1. B1 yttrium mononitride (110), terminated by a half layer of YN over YN, from the bulk band edges: HSE06 hybrid DFT surface ionization energy 3.74 eV
2. CuHg2BS4 (100) in #82, terminated by S over S, from the bulk band edges: r2SCAN meta-GGA surface ionization energy 4.91 eV